Simulation summary

With Stillinger-Weber (force field), we obtain for cubic ordered CdSe0.25S0.75 (space group P-43m) a volume of the conventional unit cell (8 atoms) of 204.2 Å³. With r²SCAN+rVV10, we obtain for orthorhombic Zn2Nb2Se5 (zinc niobium selenide) (space group Pca2_1) a volume of the conventional unit cell (Z = 8) of 1600 Å³ and a volume per atom of 22.22 Å³. Calculations on monoclinic Cs2CoCrS4 (cesium cobalt chromium sulfide) (space group C2) with r²SCAN yield a volume of the conventional unit cell (Z = 2) of 472.8 Å³. Calculations on orthorhombic CsHO (space group Cmc2_1) with mBEEF yield a volume of the conventional unit cell of 247.7 Å³ and a number of formula units Z of 4.